Pt5SnP (P4/mmm), Ni substituting for Pt (11-fold site), 1 in 20 by PBEsol => near-Fermi-level density of states (DOS, window half-width ≈ 0.4 eV) 0.378 states/eV per atom